Task: estimate the r2SCAN with HSE06 band edges result for Li in an interstitial position (Li_i) in Y(BH4)3 (Fm-3c) (atomic chemical potentials pinned by the products of host decomposition).
Answer: E_form (EF at midgap) 0.13 eV

Task: estimate the r2SCAN with HSE06 band edges result for Cl substituting for O (Cl_O) in strontium vanadium oxide Sr2V2O7 (C2/m) (Wyckoff position 2c at (0, 0, 0.5), growth conditions giving the defect its lowest formation energy) (remark: further charges may be stable).
Answer: E_form (EF at midgap) 1.66 eV

Task: estimate the r2SCAN with HSE06 band edges result for N substituting for O (NO) in GeAs2O4 (P21/c) (crystallographic site 4e at (0.17, 0.23, 0.81), synthesis conditions most favoring the defect).
Answer: E_form (EF at midgap) 1.51 eV

Q: What does r2SCAN with HSE06 band edges give for Cu on Mg's site in Mg2Si (Fm-3m) (in the growth that favours it most)?
A: The E_form (EF at midgap) is 1.22 eV.

Q: What does r2SCAN with HSE06 band edges give for Al on Zr's site in ZrSi2O6 (C2/c) (in the growth that favours it most)?
A: The E_form (EF at midgap) is 0.28 eV.

Task: estimate the r2SCAN+rVV10 with HSE06 band edges result for Se vacancy in Ag2CdGeTe3Se (Cm) (in the growth that favours it most) (remark: further charges may be stable).
Answer: E_form (EF at midgap) 1.65 eV

Task: estimate the r2SCAN with HSE06 band edges result for a Ge-on-Zr antisite defect (GeZr) in ZrGeO4 (I41/a) (growth conditions giving the lowest defect formation energy) (remark: further charges may be stable).
Answer: E_form (EF at midgap) 2.49 eV

Q: What does r2SCAN+rVV10 with HSE06 band edges give for a Cd-on-Hg antisite defect (CdHg) in mercury cadmium telluride HgCd2Te3 (Cmc21) (growth conditions giving the lowest defect formation energy)?
A: The E_form (EF at midgap) is -0.03 eV.

Q: What does r2SCAN with HSE06 band edges give for As substituting for S (AsS) in arsenopyrite-type RuSbS (growth conditions giving the lowest defect formation energy)?
A: The E_form (EF at midgap) is 0.12 eV.

Task: estimate the r2SCAN with HSE06 band edges result for Ti in an interstitial position (Ti_i) in trigonal LiNbO3 (growth conditions giving the lowest defect formation energy).
Answer: E_form (EF at midgap) -3.95 eV

Q: What does r2SCAN with HSE06 band edges give for Sb on a lattice site (SbGe) in type-II clathrate Ge (crystallographic site 32e at (0.22, 0.22, 0.22), synthesis conditions most favoring the defect) (remark: further charges may be stable)?
A: The E_form (EF at midgap) is 0.07 eV.

Q: What does r2SCAN+rVV10 with HSE06 band edges give for Ni substituting for Sn (NiSn) in Ag2CdSnSeS3 (Cm) (growth conditions giving the lowest defect formation energy) (remark: further charges may be stable)?
A: The E_form (EF at midgap) is 1.77 eV.